Within DFT-PBEsol, K2TlGaTe4 in I-42m is found to have a formation energy of -0.58 eV per atom.
BaSbS3 in P2_1/c was studied in r²SCAN with independent particles and HSE06's gap, where its electronic contribution to the relative permittivity at the independent-particle level equals 5.28, its V-number equals 8.1, its variation of the optical absorption onset with polarisation equals 0.18 eV, its photovoltaic efficiency limit for an absorber thickness of 500 nm equals 6.0 % and its abs. coeff. (589 nm) equals 0.00 per μm.
Within r²SCAN+U, Ca2FeO3 in C2/m is found to have a ρ of 4.09 g/cm³.
Within r²SCAN+U, Sr4Mn2O7 in C2/m is found to have a volume per atom of 14.1 Å³/atom.
Within DFT-r2SCAN, LuAlS3 in Pnma is found to have a calculated band gap of 3.17 eV.
In the lab, CuSe (P63/mmc) shows a cohesive energy of 603 kJ/mol (heats of formation). In the lab, CuSe (klockmannite, P63/mmc) shows a density of 6.122 g/cm³ (298 K, X-ray density). Within DFT-r2SCAN, CuSe in P63mc is found to have a ρ of 5.89 g/cm³, an E_coh of 3.38 eV per atom and a DOS at EF of 0.73 per eV per atom.
Within DFT-HSE06, Bi2Sn2Te5 in P3m1 is found to have a calculated minimum direct energy gap of 0.06 eV.
LiHgVO4 in Imma was studied in DFT-r2SCAN, where its ρ equals 5.75 g/cm³, its energy above the convex hull of competing phases equals 36 meV per atom and its E_coh equals 4.48 eV per atom.
ordered Hg0.5Cd0.5CO3 in P2 was studied in DFT-HSE06, where its calculated band gap equals 3.33 eV.
Within DFT (LDA), ordered Sc0.5Al0.5N in R-3m is found to have a me* of 0.35 m_e.
Within DFT-PBEsol, GaAl2NSb2 in Cm is found to have a softest optical mode frequency at q = 0 (negative if unstable) of 49.05 cm^-1.
Within rev-vdW-DF2, HgScF3 in Pm-3m is found to have a formation energy of -3.00 eV per atom.